Formula  Symmetry  Method  Result  expt.
PbGd2O2 (lead gadolinium oxide)  I4/mmm  DFT (r2SCAN)  crystallographic density Dx 8.63 g/cm³; energy relative to competing phases -20 meV/atom; crystal binding energy relative to isolated atoms 6.02 eV atom⁻¹; DOS at EF 0.29 per eV per atom  -
HgBaSiTe4  I222  DFT (r2SCAN)  crystallographic density Dx 5.68 g/cm³; energy relative to competing phases 1 meV/atom; crystal binding energy relative to isolated atoms 3.04 eV atom⁻¹  -
NaCu5Se3 (sodium copper selenide)  P4/nmm  hybrid DFT (HSE06)  crystallographic density Dx 6.12 g/cm³; energy relative to competing phases 32 meV/atom  -
KLiSiF6  F-43m  DFT (PBE)  crystallographic density Dx 2.67 g/cm³; energy relative to competing phases 38 meV/atom; crystal binding energy relative to isolated atoms 4.65 eV atom⁻¹  -
intermetallic Ba4Bi3  I-43d  DFT (r2SCAN)  crystallographic density Dx 6.42 g/cm³; crystal binding energy relative to isolated atoms 3.30 eV atom⁻¹; DOS at EF 1.06 per eV per atom  -
NaPbP  P63mc  r²SCAN+rVV10  crystallographic density Dx 5.45 g/cm³; energy relative to competing phases 27 meV/atom; crystal binding energy relative to isolated atoms 2.91 eV atom⁻¹  -
CePtGe (cerium platinum germanide)  Amm2  DFT (r2SCAN)  crystallographic density Dx 10.16 g/cm³; energy relative to competing phases 34 meV/atom; crystal binding energy relative to isolated atoms 5.64 eV atom⁻¹; DOS at EF 1.11 per eV per atom  -
MnI2 (manganese iodide)  Ibam  r²SCAN+rVV10  crystallographic density Dx 4.42 g/cm³; crystal binding energy relative to isolated atoms 2.89 eV atom⁻¹  MnI2 (CdI2 type, P-3m1): density = 5.01 g/cm³ (from X-ray lattice parameters, X-ray diffraction); MnI2 (P-3m1): cohesive energy = 2.64 eV per atom (heats of formation)